Computed values

Q: What does r2SCAN give for silver copper aluminum oxide (AgCuAl2O4) (P-6m2, No. 187)?
A: The F_vib including zero-point energy at 50 K is 75 meV atom⁻¹, the F_vib including zero-point energy at 100 K is 74 meV atom⁻¹, the F_vib including zero-point energy at 200 K is 66 meV atom⁻¹, the F_vib including zero-point energy at 298 K is 52 meV atom⁻¹, the F_vib including zero-point energy at 600 K is -25 meV atom⁻¹ and the F_vib including zero-point energy at 1000 K is -181 meV atom⁻¹.

Q: What does r2SCAN give for Sr2Ti4O9F2 (C2/m, No. 12)?
A: The F_vib including zero-point energy at 50 K is 64 meV atom⁻¹, the F_vib including zero-point energy at 100 K is 63 meV atom⁻¹, the F_vib including zero-point energy at 200 K is 53 meV atom⁻¹, the F_vib including zero-point energy at 298 K is 36 meV atom⁻¹, the F_vib including zero-point energy at 600 K is -54 meV atom⁻¹ and the F_vib including zero-point energy at 1000 K is -228 meV atom⁻¹.